Calculated properties

Ti₆CO₂ (P-31m, trigonal) / PBEsol+DMFT / γ 23.193 mJ/(mol K²)
Ni₅Li (R32, rhombohedral) / PBEsol+DMFT / γ 107.46 mJ/(mol K²)
ordered Ta₀.₈Nb₀.₂W (P4/mmm, tetragonal) / PBEsol+DMFT / γ 3.612 mJ/(mol K²)
PtCo₂La₆ (P-31m, trigonal) / PBEsol+DMFT / γ 17.046 mJ/(mol K²)
La2NiAgZn (P21/m), (010) surface, 9.0 Å film / PBEsol+DMFT / γ 8.175 mJ/(mol K²)
Pd₈Si₂S(110) surface (C2/m, monoclinic), 3.8 Å slab / PBEsol+DMFT / γ 14.44 mJ/(mol K²)
AgMo₄ (I4/m, tetragonal) / PBEsol+DMFT / γ 11.830 mJ/(mol K²)
CoLiN (Pmn2₁, orthorhombic), under biaxial strain of +4.5% in the (010) plane / PBEsol+DMFT / γ 7.857 mJ/(mol K²)
Al₈Rh₃Ir₃ (Pm, monoclinic) / PBEsol+DMFT / γ 17.08 mJ/(mol K²)
Sc2ZrCo3 (P4/mmm), (101) surface, 11.8 Å film / PBEsol+DMFT / γ 23.130 mJ/(mol K²)
RuSi (ruthenium monosilicide) (Pnma, orthorhombic) / PBEsol+DMFT / γ 3.656 mJ/(mol K²)
VMo2S3Se3 (P3m1) / PBEsol+DMFT / γ 18.972 mJ/(mol K²)
TiV2SSe5 (P3m1) / PBEsol+DMFT / γ 38.097 mJ/(mol K²)
ZrTiTe4 (P2/m) / PBEsol+DMFT / γ 5.340 mJ/(mol K²)
MoOBr₂I₂ (C2/m, monoclinic) / PBEsol+DMFT / γ 4.884 mJ/(mol K²)
Ga₂Co₂₁B₆ (Fm-3m, cubic), at p = 4 GPa / PBEsol+DMFT / γ 209.52 mJ/(mol K²)